DFT results

With HSE06 hybrid DFT, we obtain for C on O's site in amorphous La2O3 (mean over sites) (remark: this method missed its lab check; a learned potential made the glass) a vertical defect level above Ev, charge state 0 to +1 of 2.26 eV, a vertical defect level below Ec, charge state 0 to +1 of 2.52 eV, a vertical defect level above Ev, charge state -1 to 0 of 1.85 eV, a vertical defect level below Ec, charge state -1 to 0 of 2.93 eV, a vertical defect level above Ev, charge state -1 to -2 of 4.13 eV and a vertical defect level below Ec, charge state -1 to -2 of 0.64 eV. With r2SCAN meta-GGA, we obtain for Mg₂RhAl₄Ge₂ [I4/mmm] an average volume per atom of 18 Å³/atom. With HSE06 hybrid DFT, we obtain for RbLiGaF6 [Imma] a calculated lowest direct bandgap of 1.18 eV. With DFT (PBEsol), we obtain for ZnY₂SnN₄ [I-42m] a conduction-band effective mass of 0.22 m_0. With HSE06 + spin-orbit coupling, we obtain for the junction between Ge₀.₁₈₇₅Si₀.₈₁₂₅ and Ge₀.₃₁₂₅Si₀.₆₈₇₅ on a (001) Si substrate a conduction band offset Ec(second layer) − Ec(first layer) of 0.045 eV, a valence band offset Ev(first layer) − Ev(second layer) of -0.130 eV, a calculated bandgap of the first layer of 0.980 eV and a calculated bandgap of the second layer of 0.896 eV. Calculations on RaMnBi₂ [I4/mmm] with r2SCAN+rVV10 yield a mean net atomic charge of Ra from Bader analysis of 1.29 e, a mean net atomic charge of Mn from Bader analysis of 0.62 e and a mean net atomic charge of Bi from Bader analysis of -0.96 e. Calculations on NpC (neptunium monocarbide) [R-3m] with r2SCAN meta-GGA yield a Np 6d partial density of states at the Fermi level per eV per Np atom of 0.20, a Np 5f partial density of states at the Fermi level per eV per Np atom of 0.83 and a C 2p partial density of states at the Fermi level per eV per C atom of 0.25. Calculations on CaRu₄B₄ [P4₂/nmc] with r2SCAN meta-GGA yield a reflectance at 450 nm of 52 %, a reflectance at 550 nm of 53 %, a reflectance at 633 nm of 59 % and a reflectance at 650 nm of 59 %. Calculations on ZnVSi₂O₆ [C2/c] with r2SCAN+U yield a conduction-band effective mass of 0.50 m_0. With r2SCAN meta-GGA, we obtain for Y₂Ag₃Au [P4mm] a compression modulus of 88 GPa. Calculations on MnGaNO [Pca2₁] with r2SCAN meta-GGA (remark: not the ground state) yield an energy at which optical absorption first reaches 10 per micrometre of 3.763 eV, a reflectivity R(λ = 589 nm) of 15.11 %, a 589 nm extinction coefficient of 0.138, a refractive index at 193 nm of 2.405 and a 193 nm extinction coefficient of 1.010. Calculations on ordered MgSnAs₀.₅P₁.₅ [C2] with r2SCAN meta-GGA (remark: signs depend on the cell's orientation) yield a SHG coefficient d16 of -49.6 pm/V, a SHG coefficient d23 of 48.2 pm/V, a SHG coefficient d14 of 40.6 pm/V and a SHG coefficient d22 of 1.78 pm/V.